First-principles data

## monoclinic PtZn8Ga2 in C2/m
r²SCAN results
electrons per atom (filled shells, Pt 5d): 9.4
band centre from the Fermi level (filled shells, Pt 5d): -3.71 eV
electrons per atom (filled shells, Zn 3d): 10
band centre from the Fermi level (filled shells, Zn 3d): -7.77 eV
electrons per atom (filled shells, Ga 4s): 1.7
band centre from the Fermi level (filled shells, Ga 4s): -6.46 eV

## rhombohedral ordered Ga0.25Al1.75O3 in R-3, mobile electrons
HSE06 + spin-orbit coupling results
Seebeck coefficient at 600 K (doping 1e+18 per cm³): -467 μV/K
Seebeck coefficient at 600 K (doping 1e+19 per cm³): -273 μV/K
Seebeck coefficient at 600 K (doping 1e+20 per cm³): -106 μV/K